When LiMg2Ga [Fm-3m] is calculated with r2SCAN, the unit cell volume (Z = 4) is 288.5 Å³.